First-principles data

* CuTlO2 (R-3m): r²SCAN+rVV10 average DOS within approximately ±0.2 eV of the Fermi level 0.469 states/eV per atom, average Fermi velocity 1.515 10⁵ m/s
* Nb4W5 (#139), +2.4% uniaxial strain along [110]: vdW-DF2 average DOS within approximately ±0.2 eV of the Fermi level 0.577 states/eV per atom
* Ti3ZnN (#194): DFT-HSE06 average DOS within approximately ±0.2 eV of the Fermi level 0.263 states/eV per atom
* MnNbO3 (R-3c): DFT-PBEsol average DOS within approximately ±0.2 eV of the Fermi level 0.357 states/eV per atom, spin polarisation near the Fermi level -54.79 %, max. atomic spin moment ms 4.118 μB
* CoB (#194), on the lattice of IrB: DFT (LDA) (remark: doubtful) average DOS within approximately ±0.2 eV of the Fermi level 0.320 states/eV per atom, average Fermi velocity 3.504 10⁵ m/s, max. atomic spin moment ms 0.000 μB
* InSeH (#2), on the lattice of AuSeH: r²SCAN+rVV10 average DOS within approximately ±0.2 eV of the Fermi level 0.317 states/eV per atom
* MgRh2O6 (#162): DFT-HSE06 average DOS within approximately ±0.2 eV of the Fermi level 0.422 states/eV per atom, shear modulus (VRH average) 68.24 GPa, Hill-averaged Young's modulus 175.7 GPa, single-crystal elastic constant C11 264.7 GPa, single-crystal elastic constant C12 119.7 GPa, single-crystal elastic constant C13 96.18 GPa
* MgAl2B6 (P6/mmm): WC average DOS within approximately ±0.2 eV of the Fermi level 0.092 states/eV per atom